Computed values

Ti6Ga2O (Fm-3m) was studied in DFT-r2SCAN, where its volume of the conventional unit cell (Z = 4) equals 532.0 Å³. tetragonal BaSnP (P4/nmm, #129) was studied in DFT-r2SCAN, where its volume of the conventional unit cell equals 196.3 Å³ and its number of atoms in the cell equals 6. Within DFT-r2SCAN, tetragonal Ge₂IrO₆ (P4₂/mnm, #136) is found to have a volume of the conventional unit cell of 176.8 Å³ and a number of atoms in the cell of 18. Within PET-MAD-S 1.6 (machine-learned potential), triclinic La₄GeP₂Se (P-1, #2) is found to have a volume of the conventional unit cell (Z = 2) of 458.8 Å³ and a volume per atom of 28.68 Å³. Y2Rh3PtGa4 (P-4m2) was studied in DFT-r2SCAN, where its volume of the conventional unit cell equals 178.0 Å³ and its number of atoms in the cell equals 10. Within DFT-HSE06, cubic RbKCu₂H₄ (F-43m, #216) is found to have a volume of the conventional unit cell of 469.9 Å³ and a number of atoms in the cell of 32. Within MACE-MPA-0 (machine-learned potential), monoclinic Sr₃Pd₂Ge₄ (C2/m, #12) is found to have a volume of the conventional unit cell (Z = 2) of 454.5 Å³. Within PET-OMat-S (machine-learned potential), orthorhombic Cd₃Se₂Te (Pmm2, #25) is found to have a volume of the conventional unit cell (12 atoms) of 383.5 Å³ and a volume per atom of 31.96 Å³. Within r²SCAN+D3(BJ), tetragonal AlP (P4₂/mnm, #136) is found to have a volume of the conventional unit cell (8 atoms) of 169.8 Å³. Within GFN1-xTB (tight binding), rhombohedral In₂Ga₂AlP₅ (R3m, #160) is found to have a volume of the conventional unit cell (hexagonal axes) of 705.1 Å³, a number of formula units Z of 3 and a volume per atom of 23.50 Å³. CsCuI3 (C2221) was studied in MACE-MPA-0 (machine-learned potential), where its volume of the conventional unit cell (Z = 8) equals 1692 Å³. Within DFT-PBEsol, orthorhombic Zr₂Cu₄Si₃Ge (Amm2, #38) (remark: doubtful: it relaxed to a cell whose proportions differ from the given one's by over 8%) is found to have a volume of the conventional unit cell of 286.1 Å³ and a number of atoms in the cell of 20. marcasite-type OsP₂ was studied in rev-vdW-DF2, where its volume of the conventional unit cell (6 atoms) equals 89.28 Å³ and its volume per atom equals 14.88 Å³. monoclinic BaSrTiSe₄ (P2₁/m, #11) was studied in r²SCAN+SOC, where its volume of the conventional unit cell (Z = 2) equals 429.4 Å³. tetragonal WMoSe₆ (P4/mmm, #123) was studied in PET-MAD-S 1.6 (machine-learned potential), where its volume of the conventional unit cell equals 234.0 Å³ and its number of formula units Z equals 1. Within r²SCAN+rVV10, monoclinic TlIn₅Se₇ (P2₁/m, #11) is found to have a volume of the conventional unit cell of 677.8 Å³ and a number of formula units Z of 2. Within r²SCAN+rVV10, triclinic LiSiO(OH)₃ (P1, #1) is found to have a volume of the conventional unit cell (Z = 1) of 81.90 Å³. Within PET-MAD-S 1.6 (machine-learned potential), tetragonal RuPt₃ (I4/mmm, #139) is found to have a volume of the conventional unit cell (Z = 2) of 118.3 Å³. Within PET-OMat-S+D3(BJ) (machine-learned potential), WSCl4 (P-1) is found to have a volume of the conventional unit cell (12 atoms) of 304.7 Å³. monoclinic NaSrCd₂GeBi (P2₁/m, #11) was studied in r²SCAN+rVV10, where its volume of the conventional unit cell equals 317.0 Å³ and its number of atoms in the cell equals 12. umbite (K₂ZrSi₃O₉·H₂O) was studied in DFT-r2SCAN, where its volume of the conventional unit cell equals 984.2 Å³ and its number of formula units Z equals 4. Within DFT-HSE06, orthorhombic TaZrSi (Fmmm, #69) is found to have a volume of the conventional unit cell of 416.0 Å³ and a number of atoms in the cell of 24. Within DFT-r2SCAN, orthorhombic Cs₂AcF₅ (Pnma, #62) is found to have a volume of the conventional unit cell of 725.4 Å³ and a number of atoms in the cell of 32. tetragonal NiIn₄Ag (P4/mmm, #123) was studied in DFT-PBEsol, where its volume of the conventional unit cell (6 atoms) equals 120.4 Å³ and its volume per atom equals 20.07 Å³.